Formula  Space group  Theory  Result
Cs₃Ac₃ThSe₈  R3̄m, no. 166  r²SCAN+rVV10  mean phonon frequency (Cs) 56 cm-1; mean phonon frequency (Ac) 83 cm-1; mean phonon frequency (Th) 98 cm-1; mean phonon frequency (Se) 121 cm-1
TiVB  Cmcm, no. 63  r²SCAN  net magnetic moment 0.00 μB/atom